DFT results

When orthorhombic ThB2C in Pmma, no. 51 is calculated with PBE, the density ρ is 8.93 g cm⁻³, the ΔE vs. competing phases is 14 meV/atom, the cohesive energy Ec is 7.17 eV per atom and the density of states at the Fermi energy is 0.21 per eV per atom. We ran r2SCAN on rhombohedral Pb2Na2O3 in R3c, no. 161 and found that its E_form is -1.32 eV per atom. When GaAs, doped with 10^16.95 cm⁻³ Be, grown at 750 °C with anion share 0.4 is calculated with VASP (PBEsol with hybrid band edges), the log10 hole carrier concentration (cm-3) is 16.93, the log10 of the compensating charge concentration in cm⁻³ is 12.95, the log₁₀ of the solubility C_sol in cm⁻³ is 19.75 and the supersaturation Δμ is -1.14 eV. We ran PBEsol on zinc-blende BP in F-43m (at 6 GPa) and found that its a is 4.471 Å, its density ρ is 3.105 g cm⁻³, its average nearest-neighbour interatomic distance is 1.936 Å, its minimum first-shell coordination distance d_min of P is 1.936 Å, its maximum distance from P to its first-shell neighbors is 1.936 Å and its relative volume change is -3.277 %. As measured, BP (cubic, F-43m) at ambient pressure has a = 4.54 Å and a density of 2.9 g/cm³ (298 K). When tetragonal ZnCu2Cl4 in I-42m, no. 121 is calculated with r2SCAN, the r2SCAN high-frequency relative permittivity is 3.73. We ran r2SCAN on tetragonal Rh5NiHfSc in P4/mmm, no. 123 and found that its density ρ is 11.38 g cm⁻³, its cohesive energy Ec is 5.94 eV per atom and its density of states at the Fermi energy is 0.878 per eV per atom. When rhombohedral AgBa2O2Cl in R-3m, no. 166 is calculated with r2SCAN+rVV10, the density ρ is 4.87 g cm⁻³, the ΔE vs. competing phases is 22 meV/atom and the cohesive energy Ec is 4.72 eV per atom. When AlICl6 in C2 is calculated with r2SCAN, the electric field gradient Vzz at the I site is -172.02 10²¹ V/m², the iodine quadrupole asymmetry parameter is 0.09 and the highest ¹²⁷I NQR frequency is 857.0 MHz.